Simulation summary

Crystal; Space group; Theory; E_f [eV per atom]
EuMn2P2; P-3m1; DFT (r2SCAN); -1.02